K2AgSbBr6 in P21/c | r2SCAN+rVV10 | unit cell volume 624.2 Å³ | number of formula units Z 2 | volume per atom 31.21 Å³
CdHgS2 in Pmn2_1 | DFT (PBE) | unit cell volume 211.5 Å³ | number of formula units Z 2 | volume per atom 26.44 Å³
B2CSe in I-42d | DFT-LDA | unit cell volume 151.9 Å³ | number of formula units Z 4
Rb2CaFeF6 in Immm | r2SCAN+U | unit cell volume (Z = 2) 319.4 Å³